Calculated properties

compound & symmetry & method & colour CIELAB (L*) & colour CIELAB (a*) & colour CIELAB (b*) & colour CIELAB (C*) \\
\hline
Zn$_{6}$Ni$_{3}$Sr & R3m & r2SCAN meta-GGA & 80 & 1 & -1 & 2 \\
Ta4PtC2 & Cmcm & r2SCAN meta-GGA & 78 & -1 & 6 & 6 \\
AlRu$_{3}$Si$_{2}$ & P4/mmm & r2SCAN meta-GGA & 65 & -4 & -7 & 8 \\
PdNi$_{3}$Sr$_{2}$As$_{4}$ & P$\bar{4}$m2 & r2SCAN meta-GGA & 74 & 3 & 24 & 24 \\
Ga$_{4}$CuIr$_{2}$Sr & R$\bar{3}$m & r2SCAN meta-GGA & 78 & 2 & 7 & 7 \\
Al$_{3}$Pd$_{2}$Gd & P6/mmm & r2SCAN meta-GGA & 72 & 4 & 6 & 7 \\
ZnIrTi$_{4}$ & C2/m & r2SCAN meta-GGA & 82 & -2 & 7 & 8 \\
ordered Pd$_{7}$Ga$_{0.5}$Al$_{0.5}$ & P4/mmm & r2SCAN meta-GGA & 85 & 1 & 5 & 5 \\
SnIn$_{12}$Ca$_{3}$ & P4/mmm & r2SCAN meta-GGA & 94 & 0.00 & 2 & 2 \\
SnRh$_{6}$Sc$_{5}$ & Immm & r2SCAN meta-GGA & 71 & 6 & 12 & 13 \\
Sn$_{3}$Zr$_{5}$S & P6$_{3}$/mcm & r2SCAN meta-GGA & 74 & 3 & 2 & 3 \\
Ga$_{2}$Ir$_{3}$Ba & P6/mmm & r2SCAN meta-GGA & 82 & 2 & 9 & 9 \\
HfNbFe2 & P4/mmm & r2SCAN meta-GGA & 80 & 0.00 & 2 & 2 \\
PdZr$_{6}$C$_{4}$ & Cmcm & r2SCAN meta-GGA & 71 & 1 & 0.00 & 1 \\
Sn$_{3}$AgY$_{2}$ & Fmmm & r2SCAN meta-GGA & 82 & 1 & 4 & 4 \\
CoB & Pnma & r2SCAN meta-GGA & 81 & -1 & 8 & 8 \\